{"formula": "ScAu2Al", "sg": "P63/mmc, #194", "xc": "r²SCAN", "total spin moment [μB/formula unit]": 0.00}
{"formula": "Mn2O3", "sg": "Pbca", "xc": "SCAN", "remark": "in its own antiferromagnetic order", "net magnetic moment [μB per formula unit]": 0.00}
{"formula": "AgB3O5", "sg": "Pna21, #33", "xc": "r²SCAN", "total spin moment [μB per formula unit]": 0.00}
{"formula": "NdSbTe", "sg": "P4/nmm, #129", "xc": "r2SCAN+rVV10", "remark": "4f moments left out", "total magnetization per formula unit [μB]": 0.00}